1. InAg2BS4 (I-4), gap: HSE06, wavelength: 248, thickness: 500: DFT (r2SCAN) calculated Kane energy at the minimum direct band gap 2.09 eV
2. TiBe12 (I4/mmm): DFT (r2SCAN) average volume per atom 9 Å³ per atom
3. Al2Nb3ZrC2 (P3m1): r²SCAN+rVV10 DOS within ~0.2 eV of EF 0.372 states/eV per atom
4. Sr3AlP3 (Pnma), at 300 K: r²SCAN+rVV10 κL along a 1.8 W m-1 K-1, b-axis lattice thermal conductivity 4.2 W m-1 K-1, lattice thermal conductivity κl in the c direction 2.0 W m-1 K-1
5. Te2O5 (P2_1): r²SCAN+rVV10 compression modulus 56 GPa
6. vertical MoTeSe/HfSe2 heterostructure of monolayers: r²SCAN+rVV10 with HSE06 band edges (remark: this method failed a lab check: barrier for holes) valence-band edge of HfSe2 above that of MoTeSe -0.0929 eV
7. UB2O6 (C2/c): r²SCAN+rVV10 dNN(B–O) 1.33 angstrom, dNN(U–O) 1.77 angstrom
8. Al12SrO19 (P6_3mc): DFT (r2SCAN) (remark: signs depend on the cell's orientation) r33^el 0.06 pm/V, r51^el -0.03 pm/V, r13^el -0.03 pm/V
9. Al3Au2Y (P6/mmm): DFT (r2SCAN) intraband plasma frequency 5.44 eV, root mean square (RMS) electron velocity on the Fermi surface 9.22 ×10⁵ m/s, ρλ 15.7 ×10⁻¹⁶ Ω m², minimum plasma frequency 5.07 eV, largest principal plasma frequency 5.62 eV, resistivity scaling figure of merit ρλ for the best axis 14.3 ×10⁻¹⁶ Ω m²
10. CuPd6Ni (C2/m): DFT (r2SCAN) net magnetization 0.3 μB per atom
11. Al2In2Cu4S6TeSe (P1), under 0.5 GPa: hybrid DFT (HSE06) calculated energy gap 1.9 eV
12. AgBaS2 (P4/mmm): r²SCAN+rVV10 fraction of incident sunlight absorbed by an opaque specimen 60 %, width of the hyperbolic region 0.94 eV, absorptive part ε2 of the interband dielectric function averaged from 800 to 2500 nm 3.5